Q: What does r2SCAN+rVV10 give for anti-Th3P4-type Nd4Bi3 (remark: metallic, and in good metals electrons carry most of the heat)?
A: The bulk/shear modulus ratio is 1.87, the speed of sound (longitudinal) is 3.35 km s⁻¹, the vt is 1.87 km s⁻¹, the Debye-averaged speed of sound is 2.09 km s⁻¹, the θD is 196 K and the minimum lattice thermal conductivity is 0.39 W m⁻¹ K⁻¹.

Task: estimate the r2SCAN+U result for Cr8O21 (P-1).
Answer: bulk/shear modulus ratio 1.74, speed of sound (longitudinal) 4.12 km s⁻¹, vt 2.35 km s⁻¹, Debye-averaged speed of sound 2.61 km s⁻¹, θD 322 K and minimum lattice thermal conductivity 0.84 W m⁻¹ K⁻¹

Q: What does r2SCAN meta-GGA give for Ti5Si2Sb (I4/mcm) (remark: metallic, and in good metals electrons carry most of the heat)?
A: The bulk/shear modulus ratio is 1.56, the speed of sound (longitudinal) is 6.96 km s⁻¹, the vt is 4.09 km s⁻¹, the Debye-averaged speed of sound is 4.53 km s⁻¹, the θD is 531 K and the minimum lattice thermal conductivity is 1.3 W m⁻¹ K⁻¹.

Task: estimate the r2SCAN meta-GGA result for BaSm2O4 (Pnma).
Answer: bulk/shear modulus ratio 2.02, speed of sound (longitudinal) 5.10 km s⁻¹, vt 2.78 km s⁻¹, Debye-averaged speed of sound 3.10 km s⁻¹, θD 363 K and minimum lattice thermal conductivity 0.91 W m⁻¹ K⁻¹

Task: estimate the r2SCAN meta-GGA result for NaCl-type TbSe (remark: metallic, and in good metals electrons carry most of the heat).
Answer: bulk/shear modulus ratio 2.49, speed of sound (longitudinal) 4.05 km s⁻¹, vt 2.07 km s⁻¹, Debye-averaged speed of sound 2.32 km s⁻¹, θD 239 K and minimum lattice thermal conductivity 0.55 W m⁻¹ K⁻¹

Q: What does r2SCAN meta-GGA give for Zr3Pd4Si4 (Immm) (remark: metallic, and in good metals electrons carry most of the heat)?
A: The bulk/shear modulus ratio is 1.88, the speed of sound (longitudinal) is 6.27 km s⁻¹, the vt is 3.50 km s⁻¹, the Debye-averaged speed of sound is 3.89 km s⁻¹, the θD is 459 K and the minimum lattice thermal conductivity is 1.2 W m⁻¹ K⁻¹.

Q: What does r2SCAN meta-GGA give for Rh3SnB (I4/mcm) (remark: metallic, and in good metals electrons carry most of the heat)?
A: The bulk/shear modulus ratio is 3.32, the speed of sound (longitudinal) is 5.39 km s⁻¹, the vt is 2.50 km s⁻¹, the Debye-averaged speed of sound is 2.81 km s⁻¹, the θD is 348 K and the minimum lattice thermal conductivity is 1.0 W m⁻¹ K⁻¹.

Q: What does r2SCAN meta-GGA give for Ca2RuAl3 (P6_3/mmc) (remark: metallic, and in good metals electrons carry most of the heat)?
A: The bulk/shear modulus ratio is 1.53, the speed of sound (longitudinal) is 6.17 km s⁻¹, the vt is 3.65 km s⁻¹, the Debye-averaged speed of sound is 4.04 km s⁻¹, the θD is 445 K and the minimum lattice thermal conductivity is 1.0 W m⁻¹ K⁻¹.

Task: estimate the r2SCAN+rVV10 result for C14H15Cl2NS (P-1).
Answer: bulk/shear modulus ratio 2.08, speed of sound (longitudinal) 3.65 km s⁻¹, vt 1.97 km s⁻¹, Debye-averaged speed of sound 2.20 km s⁻¹, θD 302 K and minimum lattice thermal conductivity 0.89 W m⁻¹ K⁻¹

Task: estimate the r2SCAN+U result for NiPtO4 (Cmmm).
Answer: bulk/shear modulus ratio 2.46, speed of sound (longitudinal) 5.77 km s⁻¹, vt 2.96 km s⁻¹, Debye-averaged speed of sound 3.32 km s⁻¹, θD 452 K and minimum lattice thermal conductivity 1.4 W m⁻¹ K⁻¹

Q: What does r2SCAN meta-GGA give for LaPt4Ga (Cmmm) (remark: metallic, and in good metals electrons carry most of the heat)?
A: The bulk/shear modulus ratio is 3.28, the speed of sound (longitudinal) is 4.04 km s⁻¹, the vt is 1.88 km s⁻¹, the Debye-averaged speed of sound is 2.12 km s⁻¹, the θD is 239 K and the minimum lattice thermal conductivity is 0.62 W m⁻¹ K⁻¹.

Task: estimate the r2SCAN meta-GGA result for Sc2NiAl3 (P6_3/mmc) (remark: metallic, and in good metals electrons carry most of the heat).
Answer: bulk/shear modulus ratio 1.32, speed of sound (longitudinal) 7.53 km s⁻¹, vt 4.62 km s⁻¹, Debye-averaged speed of sound 5.10 km s⁻¹, θD 595 K and minimum lattice thermal conductivity 1.4 W m⁻¹ K⁻¹

Task: estimate the r2SCAN meta-GGA result for BiScRuO6 (P-31c) (remark: metallic, and in good metals electrons carry most of the heat).
Answer: bulk/shear modulus ratio 1.70, speed of sound (longitudinal) 5.72 km s⁻¹, vt 3.29 km s⁻¹, Debye-averaged speed of sound 3.65 km s⁻¹, θD 468 K and minimum lattice thermal conductivity 1.3 W m⁻¹ K⁻¹

Task: estimate the r2SCAN meta-GGA result for Ti6CrSb2 (P-62m) (remark: metallic, and in good metals electrons carry most of the heat).
Answer: bulk/shear modulus ratio 1.95, speed of sound (longitudinal) 5.52 km s⁻¹, vt 3.05 km s⁻¹, Debye-averaged speed of sound 3.39 km s⁻¹, θD 387 K and minimum lattice thermal conductivity 0.95 W m⁻¹ K⁻¹

Task: estimate the r2SCAN+rVV10 result for K2PS5 (P-1).
Answer: bulk/shear modulus ratio 1.99, speed of sound (longitudinal) 3.75 km s⁻¹, vt 2.06 km s⁻¹, Debye-averaged speed of sound 2.29 km s⁻¹, θD 230 K and minimum lattice thermal conductivity 0.50 W m⁻¹ K⁻¹

Q: What does r2SCAN meta-GGA give for Pt2AuZn8 (Immm) (remark: metallic, and in good metals electrons carry most of the heat)?
A: The bulk/shear modulus ratio is 4.90, the speed of sound (longitudinal) is 3.71 km s⁻¹, the vt is 1.49 km s⁻¹, the Debye-averaged speed of sound is 1.68 km s⁻¹, the θD is 203 K and the minimum lattice thermal conductivity is 0.61 W m⁻¹ K⁻¹.

Q: What does r2SCAN meta-GGA give for SrCuTeO6 (P312)?
A: The bulk/shear modulus ratio is 2.16, the speed of sound (longitudinal) is 5.61 km s⁻¹, the vt is 3.00 km s⁻¹, the Debye-averaged speed of sound is 3.35 km s⁻¹, the θD is 419 K and the minimum lattice thermal conductivity is 1.1 W m⁻¹ K⁻¹.

Task: estimate the r2SCAN meta-GGA result for Rh4Pt5Cu (P4/mmm) (remark: metallic, and in good metals electrons carry most of the heat).
Answer: bulk/shear modulus ratio 2.32, speed of sound (longitudinal) 4.81 km s⁻¹, vt 2.52 km s⁻¹, Debye-averaged speed of sound 2.82 km s⁻¹, θD 345 K and minimum lattice thermal conductivity 0.93 W m⁻¹ K⁻¹

Task: estimate the r2SCAN meta-GGA result for AcSeF (P6_3/mmc).
Answer: bulk/shear modulus ratio 1.82, speed of sound (longitudinal) 4.19 km s⁻¹, vt 2.36 km s⁻¹, Debye-averaged speed of sound 2.63 km s⁻¹, θD 274 K and minimum lattice thermal conductivity 0.61 W m⁻¹ K⁻¹

Task: estimate the r2SCAN meta-GGA result for FeCu2Al3 (P4/mmm) (remark: metallic, and in good metals electrons carry most of the heat).
Answer: bulk/shear modulus ratio 1.49, speed of sound (longitudinal) 6.60 km s⁻¹, vt 3.93 km s⁻¹, Debye-averaged speed of sound 4.35 km s⁻¹, θD 558 K and minimum lattice thermal conductivity 1.5 W m⁻¹ K⁻¹

Task: estimate the r2SCAN+rVV10 result for TeOF2 (P21).
Answer: bulk/shear modulus ratio 1.70, speed of sound (longitudinal) 3.19 km s⁻¹, vt 1.83 km s⁻¹, Debye-averaged speed of sound 2.03 km s⁻¹, θD 247 K and minimum lattice thermal conductivity 0.64 W m⁻¹ K⁻¹

Task: estimate the r2SCAN meta-GGA result for Ta2Pd4Pt (C2/m) (remark: metallic, and in good metals electrons carry most of the heat).
Answer: bulk/shear modulus ratio 2.84, speed of sound (longitudinal) 4.80 km s⁻¹, vt 2.35 km s⁻¹, Debye-averaged speed of sound 2.64 km s⁻¹, θD 315 K and minimum lattice thermal conductivity 0.85 W m⁻¹ K⁻¹

Q: What does r2SCAN+rVV10 give for C13H14O3S2 (P2_1)?
A: The bulk/shear modulus ratio is 2.54, the speed of sound (longitudinal) is 3.26 km s⁻¹, the vt is 1.66 km s⁻¹, the Debye-averaged speed of sound is 1.86 km s⁻¹, the θD is 257 K and the minimum lattice thermal conductivity is 0.79 W m⁻¹ K⁻¹.

Q: What does r2SCAN meta-GGA give for V2MnAl (Immm) (remark: metallic, and in good metals electrons carry most of the heat)?
A: The bulk/shear modulus ratio is 1.20, the speed of sound (longitudinal) is 6.10 km s⁻¹, the vt is 3.83 km s⁻¹, the Debye-averaged speed of sound is 4.21 km s⁻¹, the θD is 525 K and the minimum lattice thermal conductivity is 1.3 W m⁻¹ K⁻¹.

Q: What does r2SCAN meta-GGA give for ZnBe2Se3 (Cc)?
A: The bulk/shear modulus ratio is 1.63, the speed of sound (longitudinal) is 5.36 km s⁻¹, the vt is 3.12 km s⁻¹, the Debye-averaged speed of sound is 3.46 km s⁻¹, the θD is 387 K and the minimum lattice thermal conductivity is 0.91 W m⁻¹ K⁻¹.

Task: estimate the r2SCAN+rVV10 result for Cs3Y2Br9 (R-3c).
Answer: bulk/shear modulus ratio 2.06, speed of sound (longitudinal) 2.50 km s⁻¹, vt 1.36 km s⁻¹, Debye-averaged speed of sound 1.51 km s⁻¹, θD 136 K and minimum lattice thermal conductivity 0.27 W m⁻¹ K⁻¹

Q: What does r2SCAN meta-GGA give for BaY6Si3B6O24F2 (P3m1)?
A: The bulk/shear modulus ratio is 2.07, the speed of sound (longitudinal) is 7.40 km s⁻¹, the vt is 4.01 km s⁻¹, the Debye-averaged speed of sound is 4.48 km s⁻¹, the θD is 600 K and the minimum lattice thermal conductivity is 1.7 W m⁻¹ K⁻¹.

Task: estimate the r2SCAN meta-GGA result for MoRh3Al2 (P4/mmm) (remark: metallic, and in good metals electrons carry most of the heat).
Answer: bulk/shear modulus ratio 1.74, speed of sound (longitudinal) 6.75 km s⁻¹, vt 3.85 km s⁻¹, Debye-averaged speed of sound 4.28 km s⁻¹, θD 533 K and minimum lattice thermal conductivity 1.4 W m⁻¹ K⁻¹

Q: What does r2SCAN meta-GGA give for CrPd6Ga (P4/mmm) (remark: metallic, and in good metals electrons carry most of the heat)?
A: The bulk/shear modulus ratio is 3.28, the speed of sound (longitudinal) is 4.74 km s⁻¹, the vt is 2.21 km s⁻¹, the Debye-averaged speed of sound is 2.48 km s⁻¹, the θD is 302 K and the minimum lattice thermal conductivity is 0.85 W m⁻¹ K⁻¹.

Task: estimate the r2SCAN meta-GGA result for Co2P (Pm) (remark: metallic, and in good metals electrons carry most of the heat).
Answer: bulk/shear modulus ratio 2.21, speed of sound (longitudinal) 6.79 km s⁻¹, vt 3.61 km s⁻¹, Debye-averaged speed of sound 4.03 km s⁻¹, θD 547 K and minimum lattice thermal conductivity 1.6 W m⁻¹ K⁻¹

Task: estimate the r2SCAN meta-GGA result for Nd2MoO4(SeO3)2 (P-1).
Answer: bulk/shear modulus ratio 1.86, speed of sound (longitudinal) 4.82 km s⁻¹, vt 2.69 km s⁻¹, Debye-averaged speed of sound 3.00 km s⁻¹, θD 365 K and minimum lattice thermal conductivity 0.95 W m⁻¹ K⁻¹

Q: What does r2SCAN meta-GGA give for YSc4Ni5 (P4/mmm) (remark: metallic, and in good metals electrons carry most of the heat)?
A: The bulk/shear modulus ratio is 2.35, the speed of sound (longitudinal) is 5.49 km s⁻¹, the vt is 2.86 km s⁻¹, the Debye-averaged speed of sound is 3.20 km s⁻¹, the θD is 376 K and the minimum lattice thermal conductivity is 0.97 W m⁻¹ K⁻¹.